Simulation summary

Li10MnFe6(AsO4)(PO4)7 (P1) by r2SCAN+U -> unit cell volume 594.5 Å³, number of atoms in the cell 57
Mg8In2Sb (C2/m) by r2SCAN -> unit cell volume 497.9 Å³, number of atoms in the cell 22, volume per atom 22.63 Å³
Ba2N2At (C2/c) by r2SCAN -> unit cell volume (20 atoms) 564.1 Å³
Ca2CuO3 (Immm) by r2SCAN -> unit cell volume (12 atoms) 148.8 Å³
uranium silicide (USi3) (Pm-3m) by BEEF-vdW -> unit cell volume (Z = 1) 65.12 Å³, volume per atom 16.28 Å³
potassium iridium sulfide (KIrS2) (R3m) by r2SCAN -> unit cell volume (hexagonal axes, 12 atoms) 242.0 Å³
copper indium sulfide (CuInS2) (R3m) by r2SCAN -> unit cell volume (hexagonal axes) 255.0 Å³, number of atoms in the cell 12
NiCu6 intermetallic (Fmmm) by HSE06 -> unit cell volume 330.1 Å³, number of formula units Z 4, volume per atom 11.79 Å³
cadmium zinc selenide (CdZnSe2) (P3m1) by optB88-vdW -> unit cell volume 108.2 Å³, number of formula units Z 1, volume per atom 27.05 Å³
Sr2Cu2CoO2S2 (I4/mmm) by optB88-vdW -> unit cell volume 280.8 Å³, number of atoms in the cell 18, volume per atom 15.60 Å³
TaTcIrAl intermetallic (P-43m) by MS1 -> unit cell volume (16 atoms) 235.5 Å³, volume per atom 14.72 Å³
ordered Mg0.125Zn0.875O (P3m1) by HSE06 -> unit cell volume 190.7 Å³, number of atoms in the cell 16
SrTl2P2 (C2/m) by HSE06 -> unit cell volume 276.0 Å³, number of atoms in the cell 10
Ga4PAsSb2 (Pmm2) by MS1 -> unit cell volume 202.1 Å³, number of formula units Z 1
RbMnPO4 (P21) by PBE+U -> unit cell volume (Z = 4) 471.0 Å³, volume per atom 16.82 Å³
ordered Rb0.25K0.25Na0.5Br (R-3m) by r2SCAN+rVV10 -> unit cell volume (hexagonal axes) 747.6 Å³, number of atoms in the cell 24